Calculated properties

AlSnS<sub>2</sub> (space group I4/mcm) / r²SCAN / volume 24 Å³/atom
triclinic YCuW2O8 (space group No. 2), Mg_Y center / r²SCAN with HSE06 band edges (remark: further charges may be stable) / no-phonon line energy for electron trapping by the defect in charge state 0 1.91 eV / Franck–Condon shift for electron capture at charge 0 0.34 eV / mean phonon energy of the q → q − 1 electron-capture transition with q = 0 71 meV / classical barrier for nonradiative electron capture in the 0 charge state 1.80 eV / luminescence band maximum for radiative capture of an electron by the defect with charge 0 1.57 eV / luminescence band width at 300 K for capture of an electron by the defect with charge 0 0.39 eV
SrScSb (space group I4/mmm) / r²SCAN+rVV10 / relative change in magnetic moment per unit volumetric strain, (dM/M)/(dV/V) 0.22 / bulk modulus 48.4 GPa
TiCo<sub>2</sub>Al<sub>2</sub> (space group I4/mmm), at 6 GPa / HSE06 (remark: doubtful: it relaxed to a cell whose proportions differ from the given one's by over 8%) / minimum optical phonon frequency ω<sub>min</sub> at the Γ point (imaginary modes negative) 177.7 1/cm
H in an interstitial site at the interface between NiGe(001) and the Ge(001) substrate, impurity sheet density 1.03×10¹⁴ cm⁻² / r²SCAN (remark: the Fermi level reaches a band edge; an idealized interface; this method failed its lab check) / n-type SBH 0.38 eV / Φ<sub>Bp</sub> -0.03 eV
Na<sub>2</sub>InSbIBr<sub>5</sub> (space group P1) / PBEsol / minimum optical phonon frequency ω<sub>min</sub> at the Γ point (imaginary modes negative) 32.55 1/cm / direction-averaged optical dielectric constant 5.284 / long-wavelength refractive index n<sub>∞</sub> averaged over polarisation directions 2.299
rutile SnO<sub>2</sub>, Sn-site Ru / r²SCAN with HSE06 band edges / emission FWHM at 300 K for hole capture in charge state 0 0.52 eV
rhombohedral TlFeO3 (space group No. 160) / r²SCAN / maximum magnetic moment on an individual atom 3.70 μ_B / magnetisation μ<sub>0M</sub> 0.00 T / magnetic energy difference ΔE = E<sub>other</sub> − E<sub>FM</sub> (lowest-energy other order) -238 meV per magnetic atom
C<sub>12</sub>H<sub>8</sub>O<sub>4</sub> (space group P-1) / r²SCAN + spin-orbit coupling / spin-orbit-induced spin splitting in the valence band 0.00 meV / spin-splitting coefficient α<sub>VB</sub> 0.00 eV Å / spin splitting of the conduction band 0.00 meV / k-linear conduction-band spin-splitting coefficient 0.00 eV Å
MgI2 (space group R-3m) / r²SCAN+D3(BJ) (remark: doubtful) / c-axis lattice thermal conductivity at 300 K 0.574 W m⁻¹ K⁻¹
YNbNi (space group Pmmn) / r²SCAN / spectral width of the indefinite-permittivity range 0.00 eV / mean ε2 over 800–2500 nm (interband only, no Drude term) 51
monoclinic HfO<sub>2</sub>, Hf-site Ca next to Hf-site In / r²SCAN (remark: the host may rearrange around Ca_Hf–In_Hf(-1)) / ε(1-/3-) − E<sub>v</sub> 0.83 eV